Computed values

Crystal & Symmetry & Case & Theory & Remark & Result \\
\hline
ordered CuIn0.5Al0.5Se2 & I-4 & (110) facet, terminated by Se over CuAl, from the bulk band edges & HSE06 & - & valence band maximum below the vacuum level 5.89 eV \\
LiNbO2 & R3m & S on O's site, site 3a at 0 0 0.42, in the growth that favours it most & r2SCAN with HSE06 band edges & further charges may be stable & energy of defect formation with the Fermi level at the gap centre 1.61 eV \\